Computed values

Formula, Space group, Case, Functional, Remark, Surface formation energy [J/m2]
InAl2PAs2 (010), No. 8, slab thickness = 6.1 Å, PBEsol, -, 0.81
Hg2Zr5N4 (0001), No. 166, -, r2SCAN, -, 0.79
CSi3 (11-20), No. 160, slab thickness = 10.2 Å, PET-OMAD-S (machine-learned potential), -, 0.92
hafnium oxide (HfO2), No. 137, "(100) facet, slab thickness = 5.3 Å", LAK, doubtful: it includes the strain energy of another functional's geometry, 2.03
hcp Ru, P63/mmc, "(0001) surface, 4.3 Å film", PBE, -, 2.54
alpha-Ta5Si3, I4/mcm, (100) surface, r2SCAN+rVV10, -, 3.12
AlSi31, I-43m, (321) surface, r2SCAN, -, 1.57
Sr2CuO2Br, R-3m, (0001) surface, r2SCAN+rVV10, -, 0.64
CaPb2O5 (001), No. 15, -, r2SCAN+rVV10, perhaps lowered by a distortion, 0.76
Na3PN2O6, Imm2, "(010) surface, 5.2 Å film", SevenNet-l3i5 (machine-learned potential), -, 0.26
KRh2B2H, P4/mmm, (001) surface, r2SCAN, -, 0.37
Hf2Tl (001), No. 129, -, r2SCAN+rVV10, -, 0.73
TaWMo (100), No. 107, slab thickness = 9.5 Å, PBEsol, -, 3.96
PrCu2Si2 (112), No. 139, -, r2SCAN, -, 1.45
LiRh (0001), No. 187, -, PBE, -, 1.23
Cu3Al2 (001), No. 12, slab thickness = 8.5 Å, PBEsol, -, 1.69